Calculated properties

## Al2La2SeS3 in Cm
HSE06 results
frequency of the highest optical mode at Γ in the computed cell: 392.6 cm-1
energy of mixing ΔE_mix (reference states: LaAlSe2 and LaAlS2, both in space group Pm): 21.42 meV/atom

## Al4Cr in Im-3m
r2SCAN results
frequency of the highest optical mode at Γ in the computed cell: 419.5 cm-1

## 2H-Si0.5Ge0.5
PBEsol results
frequency of the highest optical mode at Γ in the computed cell: 403.7 cm-1
ΔE_mix vs. P63/mmc Si and P63/mmc Ge: 15.35 meV/atom

## CuAuGe4P4 in P2/c
PET-OMAD-S (machine-learned potential) results
frequency of the highest optical mode at Γ in the computed cell: 378.3 cm-1

## ZrTa5 in P2/m
EAM (force field) results
frequency of the highest optical mode at Γ in the computed cell: 209.8 cm-1

## Ca2SeF2 in P-3m1
r2SCAN results
frequency of the highest optical mode at Γ in the computed cell: 318.6 cm-1

## Sr3GeO in Imma
HSE06 results
frequency of the highest optical mode at Γ in the computed cell: 342.8 cm-1

## Al2RaBr6 in R3
rVV10 results
frequency of the highest optical mode at Γ in the computed cell: 437.1 cm-1